Q: What does DFT-HSE06 give for Al on Zr's site next to Al on Zr's site in HfZrO4 in Pc (an ordered alloy) (remark: the host may rearrange around Al_Zr–Al_Zr(0))?
A: The transition level ε(0/−2) measured from the VBM is 1.65 eV and the transition level ε(0/−2) measured down from the CBM is 3.94 eV.

Q: What does DFT-HSE06 give for C on O's site in La2WO6 in Pmn21 (site 4b at 0.24 0.8 0.23)?
A: The transition level ε(+4/+3) measured from the VBM is 2.91 eV, the transition level ε(+4/+3) measured down from the CBM is 1.42 eV, the transition level ε(0/−2) measured from the VBM is 3.13 eV and the transition level ε(0/−2) measured down from the CBM is 1.21 eV.

Q: What does DFT-HSE06 give for Sr on Zr's site in amorphous ZrO2 (mean over sites) (remark: this method failed its lab check; a learned potential made the glass; the carrier often lies away from the defect)?
A: The transition level ε(−1/−2) measured from the VBM is 1.30 eV and the transition level ε(−1/−2) measured down from the CBM is 3.91 eV.

Task: estimate the DFT-HSE06 result for interstitial O in amorphous Y2O3 (mean over sites) (remark: this method failed its lab check; a learned potential made the glass; the carrier often lies away from the defect).
Answer: transition level ε(+1/0) measured from the VBM 0.98 eV and transition level ε(+1/0) measured down from the CBM 4.21 eV

Task: estimate the DFT-HSE06 result for an Al substitutional on Zn in SrZn2As2 in P-3m1, no. 164.
Answer: transition level ε(+1/0) measured from the VBM 1.14 eV and transition level ε(+1/0) measured down from the CBM 0.00 eV

Q: What does DFT-HSE06 give for Ti at an interstitial site in a-O71.43Ta28.57 (arithmetic mean over sites) (remark: this method failed its lab check; a learned potential made the glass)?
A: The transition level ε(+1/0) measured from the VBM is 4.54 eV, the transition level ε(+1/0) measured down from the CBM is 0.35 eV, the transition level ε(+3/+1) measured from the VBM is 3.97 eV and the transition level ε(+3/+1) measured down from the CBM is 0.91 eV.

Q: What does r2SCAN with HSE06 band edges give for N on S's site in Mg4CdS5 in I-4m2 (site 4f at 0 0.5 0.65) (remark: further charges may be stable)?
A: The transition level ε(+3/+2) measured from the VBM is 0.12 eV, the transition level ε(+3/+2) measured down from the CBM is 3.62 eV, the transition level ε(+2/0) measured from the VBM is 0.51 eV, the transition level ε(+2/0) measured down from the CBM is 3.23 eV, the transition level ε(0/−1) measured from the VBM is 1.07 eV and the transition level ε(0/−1) measured down from the CBM is 2.66 eV.

Q: What does r2SCAN with HSE06 band edges give for a Ni substitutional on Mg in Mg2VN3 in Cmc21, no. 36 (remark: further charges may be stable)?
A: The transition level ε(+2/+1) measured from the VBM is 0.13 eV, the transition level ε(+2/+1) measured down from the CBM is 2.92 eV, the transition level ε(+1/0) measured from the VBM is 1.12 eV, the transition level ε(+1/0) measured down from the CBM is 1.94 eV, the transition level ε(0/−1) measured from the VBM is 2.49 eV and the transition level ε(0/−1) measured down from the CBM is 0.56 eV.